Calculations on Mo-terminated Mo₃Si (001) (A15 type) covered by Ba (110) with r2SCAN+rVV10 yield a reversible work per unit area to separate the interface into two free surfaces of 1.86 J/m^2, a Wad (capped at 2γ_metal) of 0.80 J/m^2, an angle of contact of 0 deg and a vertical distance across the interface of 2.12 Å.
With r2SCAN+rVV10, we obtain for CaMg₂N₂ (101̄1) (P3̄m1) covered by ScGe₂ (010) (Cmcm), lattice match 3 (remark: this method failed a lab check: work of separation) a work per unit area to separate the interface into two free surfaces of 1.22 J/m^2.
Calculations on bilayer ZrGeTe with r2SCAN+rVV10 (remark: this method failed a lab check: work of separation) yield an energy per unit area required to separate the layers of 0.479 J/m^2.
With r2SCAN+rVV10, we obtain for R-3 TiNb3O6(10-11) on P21/c Ba2TiO4(10-1) a work per unit area to separate the interface into two free surfaces of 1.74 J/m^2, a minimum distance across the interface d_min of 1.83 Å and an interface dipole (ID) of 1.23 eV.
With r2SCAN+rVV10, we obtain for CuInSe₂ (101) (I4̄2d) covered by ZnSnAs₂ (101) (I4̄2d), lattice match 2 a reversible work per unit area to separate the interface into two free surfaces of 0.76 J/m^2, a closest atomic contact across the interface of 2.46 Å and an interfacial dipole step Δ_dip of -0.20 eV.
Calculations on SrHfO₃ (001) (orthorhombic perovskite type) covered by Pt (111) with r2SCAN+rVV10 (remark: this method failed a lab check: a work of adhesion's change between two substrates) yield a reversible work per unit area to separate the interface into two free surfaces of 1.44 J/m^2, a Wad (capped at 2γ_metal) of 1.44 J/m^2 and an angle of contact of 108 deg.
Calculations on CoAl₂O₄ (111) (Fd3̄m) covered by BiTaO₄ (010) (Pnna) with r2SCAN+rVV10 yield a work per unit area to separate the interface into two free surfaces of 1.42 J/m^2, a minimum distance across the interface d_min of 1.80 Å and an interface dipole (ID) of -2.41 eV.
With r2SCAN+rVV10, we obtain for Im-3m Na(111) on R-3m Bi2Te3(0001) (remark: this method failed a lab check: work of separation) a work per unit area to separate the interface into two free surfaces of 0.948 J/m^2.
Calculations on W (100) (Im3̄m) covered by PrMg₂ (111) (Fd3̄m), lattice match 3 with r2SCAN+rVV10 yield a work per unit area to separate the interface into two free surfaces of 3.27 J/m^2, a minimum distance across the interface d_min of 2.82 Å and a ΔΦ (PrMg₂ relative to W) of -1.20 eV.
Calculations on ErNiSb (110) (F4̄3m) covered by HoHg (110) (Pm3̄m) with r2SCAN+rVV10 (remark: this method failed a lab check: work of separation) yield a work per unit area to separate the interface into two free surfaces of 2.13 J/m^2.
Calculations on BN (100) (F4̄3m) covered by ThP (100) (Fm3̄m) with r2SCAN+rVV10 (remark: this method failed a lab check: work of separation) yield a work per unit area to separate the interface into two free surfaces of 2.63 J/m^2.
With r2SCAN+rVV10, we obtain for Al₂O₃ (0001) (R3̄c) covered by AlF₃ (0001) (R3̄c), lattice match 2 a work per unit area to separate the interface into two free surfaces of 1.03 J/m^2, a minimum distance across the interface d_min of 1.77 Å and an interface dipole (ID) of 1.05 eV.
Calculations on InI (111) (Cmcm) covered by Bi₂TeO₆ (110) (Cmce) with r2SCAN+rVV10 yield a work per unit area to separate the interface into two free surfaces of 0.82 J/m^2, a minimum distance across the interface d_min of 2.02 Å and an interface dipole (ID) of -0.12 eV.
Calculations on Sr₃V₂O₈ (0001) (R3̄m) covered by Pd (111) (Fm3̄m) with r2SCAN+rVV10 (remark: this method failed a lab check: work of separation) yield a work per unit area to separate the interface into two free surfaces of 0.841 J/m^2.
With r2SCAN+rVV10, we obtain for Pm-3m CoAl(100) on P213 CoSi(100) a work per unit area to separate the interface into two free surfaces of 4.91 J/m^2, a minimum distance across the interface d_min of 2.14 Å and a ΔΦ (CoAl relative to CoSi) of -0.171 eV.
Calculations on MoSe₂ (0001) (P6₃/mmc) covered by Sr₃V₂O₈ (0001) (R3̄m) with r2SCAN+rVV10 yield a work per unit area to separate the interface into two free surfaces of 0.383 J/m^2, a minimum distance across the interface d_min of 3.29 Å and an interface dipole (ID) of -0.487 eV.
With r2SCAN+rVV10, we obtain for R-3m PdCoO2(0001) on P42/mcm AgTaF6(102) (remark: this method failed a lab check: work of separation) a work per unit area to separate the interface into two free surfaces of 1.34 J/m^2.
With r2SCAN+rVV10, we obtain for Fm-3m GeTe(100) on F-43m GaAs(100), fit 2 a work per unit area to separate the interface into two free surfaces of 0.989 J/m^2, a minimum distance across the interface d_min of 2.45 Å and an interface dipole (ID) of -0.514 eV.
With r2SCAN+rVV10, we obtain for SiC (111)A (F4̄3m) covered by ZnO (101̄0) (P6₃mc), lattice match 2 a work per unit area to separate the interface into two free surfaces of 4.58 J/m^2 and a minimum distance across the interface d_min of 1.67 Å.
With r2SCAN+rVV10, we obtain for Mg (0001) (P6₃/mmc) covered by Ti₃AlN (100) (Pm3̄m) a work per unit area to separate the interface into two free surfaces of 1.90 J/m^2, a minimum distance across the interface d_min of 2.87 Å and a ΔΦ (Ti₃AlN relative to Mg) of 0.241 eV.
With r2SCAN+rVV10, we obtain for Ag₂SiO₃ (010) (P2₁2₁2₁) covered by Ta (110) (Im3̄m) (remark: this method failed a lab check: work of separation) a work per unit area to separate the interface into two free surfaces of 3.63 J/m^2.
With r2SCAN+rVV10, we obtain for Fd-3m LiGa(111) on P4/mmm TiAl(101) a work per unit area to separate the interface into two free surfaces of 1.74 J/m^2, a minimum distance across the interface d_min of 2.50 Å and a ΔΦ (LiGa relative to TiAl) of -1.33 eV.
Calculations on InGaSb₂ (100) (P4̄m2) [zincblende (110)] covered by YF₃ (010) (Pnma) with r2SCAN+rVV10 yield a work per unit area to separate the interface into two free surfaces of 0.35 J/m^2, a minimum distance across the interface d_min of 2.53 Å and an interface dipole (ID) of -0.12 eV.
With r2SCAN+rVV10, we obtain for P63/mmc SrAgP(10-10) on Fd-3m ZnRh2O4(100) a work per unit area to separate the interface into two free surfaces of 2.15 J/m^2 and a minimum distance across the interface d_min of 2.24 Å.